DFT results

K4Ta3NbO12 [Im-3m] was studied in DFT-PBEsol, where its unit cell volume equals 507.5 Å³ and its number of formula units Z equals 2.